Calculated properties

Within DFT (r2SCAN), Ca4Cu5Si3 in Cm is found to have a DOS at EF of 0.29 per eV per atom.